First-principles data

Cu3GaTe4 (R3m) was studied in r2SCAN+rVV10, where its volume of the conventional unit cell (hexagonal axes) equals 617.3 Å³ and its number of formula units Z equals 3.
TiVGe$_2$ (Pmm2, #25) was studied in DFT (PBE), where its volume of the conventional unit cell (4 atoms) equals 62.17 Å³.
Within HSE06 hybrid DFT, ordered Ba$_{0.25}$Sr$_{0.25}$Ca$_{0.5}$S (Cmmm, #65) is found to have a unit-cell volume of 431.1 Å³ and a number of atoms in the cell of 16.
Within r2SCAN meta-GGA, HfSc$_3$Ru$_6$Ni$_2$ (R3m, #160) is found to have a unit cell volume (hexagonal axes) of 558.2 Å³ and a number of formula units Z of 3.
Within r2SCAN meta-GGA, Zr$_6$FeSe$_2$ (P$\bar{6}$2m, #189) is found to have a unit-cell volume of 174.1 Å³ and a number of atoms in the cell of 9.
Within r2SCAN meta-GGA, Ti$_4$Ni$_5$Ga (P4/mmm, #123) is found to have a conventional cell volume of 131.0 Å³, a number of atoms in the cell of 10 and a volume per atom of 13.10 Å³.
Within HSE06 hybrid DFT, olivine-type CaMgGeO$_4$ is found to have a volume of the conventional unit cell of 359.5 Å³ and a number of formula units Z of 4.
CaCuNiP$_2$ (I$\bar{4}$m2, #119) was studied in DFT (PBEsol), where its conventional cell volume equals 143.5 Å³ and its number of atoms in the cell equals 10.
Within SevenNet-0 (machine-learned potential), In8P3As2Sb3 (Pm) is found to have a volume of the conventional unit cell (16 atoms) of 493.5 Å³.
Within r2SCAN+rVV10, ScNiAg$_3$Bi$_3$ (P3m1, #156) is found to have a unit-cell volume of 198.7 Å³, a number of formula units Z of 1 and a volume per atom of 24.84 Å³.
Within DFT (PBE), TiO2 (P6222) is found to have a unit cell volume of 181.5 Å³ and a number of formula units Z of 3.
RbPt2Se2S (C2/m) was studied in r2SCAN meta-GGA, where its unit cell volume (Z = 4) equals 627.3 Å³ and its volume per atom equals 26.14 Å³.
NaCdHBr2 (Pmmm) was studied in MACE-MPA-0 (machine-learned potential), where its unit cell volume (Z = 1) equals 114.8 Å³.
xenotime-type LaPO$_4$ was studied in SevenNet-l3i5 (machine-learned potential), where its unit-cell volume equals 336.1 Å³, its number of formula units Z equals 4 and its volume per atom equals 14.00 Å³.
ordered Ta$_{0.5}$Nb$_{0.5}$Te$_4$ (P422, #89) was studied in DFT (PBEsol), where its cell volume (10 atoms) equals 284.0 Å³.
Within MS1, MgBeZn$_2$O$_4$ (P3m1, #156) is found to have a unit-cell volume of 86.29 Å³ and a number of formula units Z of 1.
Within r2SCAN meta-GGA, Pd3Bi (Pmma) is found to have a cell volume V of 276.4 Å³ and a number of atoms in the cell of 16.
Within DFT (PBE), NiS3 (P1) is found to have a unit cell volume (16 atoms) of 391.4 Å³.
Within r2SCAN meta-GGA, Y$_2$Au$_2$In (P4/mbm, #127) is found to have a unit-cell volume (10 atoms) of 234.0 Å³.
ordered Zn$_{0.25}$Cd$_{0.25}$Hg$_{0.5}$S$_{0.75}$Se$_{0.25}$ (Pmm2, #25) was studied in DFT-LDA, where its volume of the conventional unit cell (8 atoms) equals 189.5 Å³.
Within PET-OMat-S (machine-learned potential), RhPd$_5$ (Cmmm, #65) is found to have a unit cell volume of 181.1 Å³ and a number of atoms in the cell of 12.
β-brass (CuZn) (Pm$\bar{3}$m, #221) was studied in DFT (PBEsol), where its unit-cell volume equals 24.73 Å³ and its number of atoms in the cell equals 2.
V$_6$ZnAl$_5$ (Immm, #71) was studied in r2SCAN meta-GGA, where its volume of the unit cell equals 349.4 Å³, its number of formula units Z equals 2 and its volume per atom equals 14.56 Å³.
BiSn$_2$Se$_3$Br (Cm, #8) was studied in r2SCAN+rVV10, where its volume of the unit cell equals 432.6 Å³ and its number of formula units Z equals 2.